Simulation summary

LaAg5 in F-43m, no. 216
functional: DFT-r2SCAN
net magnetic moment per f.u.: 0.00 Bohr magnetons

Cs3NiCl5 in P-1, no. 2
functional: r2SCAN+U+rVV10
net moment per formula unit: 0.00 μB

KBaRuO4 in P4/nmm, no. 129
functional: DFT-r2SCAN
magnetic moment per formula unit: 0.00 μB

L12 Fe3Ge
functional: WC
M_tot: 6.18 μB per formula unit

NaNbB2O6 in Pna2_1, no. 33
functional: DFT-r2SCAN
total magnetic moment: 0.00 μB per formula unit

In3SnGeBiAs2 in R3m, no. 160
functional: DFT-r2SCAN
magnetic moment per formula unit: 0.00 μB

NbRhGe in Pnma, no. 62
functional: DFT-r2SCAN
magnetic moment: 0.00 μB/formula unit

TlGa26As27 in F-43m
functional: r2SCANh
total magnetic moment per formula unit: 0.00 μB

ZrVO4 in C2/m, no. 12
functional: r2SCAN+U
total magnetic moment per formula unit: 0.00 μB

Fe2Pd in Fd-3m
functional: DFT-PBEsol
magnetic moment: 4.87 μB/formula unit

BaFe2O4 in Fmmm
functional: DFT-r2SCAN
magnetic moment: 0.00 μB per formula unit

Al4CO4 in Cmc2_1, no. 36
functional: r2SCAN+rVV10
magnetic moment: 0.00 μB/formula unit

LaCoNiAs2 in I-4m2, no. 119
functional: DFT-r2SCAN
net magnetic moment: 0.00 μB/formula unit

LaAuGe in P6_3mc, no. 186
functional: DFT-r2SCAN
magnetic moment per formula unit: 0.00 μB

Y2S3 in Fddd, no. 70
functional: r2SCAN+rVV10
magnetic moment: 0.00 μB per formula unit

Sr5La5CuNi4O20 in P1, no. 1
functional: DFT-r2SCAN
remark: the magnetic order is undecided
total spin moment: 2.00 μB/formula unit